r²SCAN gives ScTi2Rh2 (I4/mmm) a unit cell volume (10 atoms) of 181.2 Å³.

PET-OMat-S (machine-learned potential) predicts that orthorhombic CdAg<sub>2</sub>GeSeTe<sub>3</sub> (Ama2, No. 40) has a unit cell volume (Z = 4) of 1015 Å³.

OFR2 gives La2PdSi3 (C2) a cell volume V (Z = 2) of 257.1 Å³.

LDA predicts that Ge3S3Se2Te (P3m1) has a cell volume of 188.6 Å³ and a number of formula units Z of 1.